## trigonal RbMgBiCl6 in P312
HSE06 results
conventional cell volume (Z = 1): 295.1 Å³
volume per atom: 32.79 Å³

## rhombohedral ordered MgSe0.25Te0.75 in R3m
PET-MAD-S 1.6+D3(BJ) (machine-learned potential) results
cell volume (hexagonal axes): 747.8 Å³
number of atoms in the cell: 24